Calculated properties

Calculations on SrZn₁₁Al (space group #12) with DFT-r2SCAN yield a hull distance of 76 meV/atom, a cohesion energy of 1.80 eV per atom, a DOS at the Fermi level of 0.21 per eV per atom, an unrenormalised electronic heat capacity coefficient of 6.4 mJ/(mol K²) and a crystal density of 6.65 g/cc.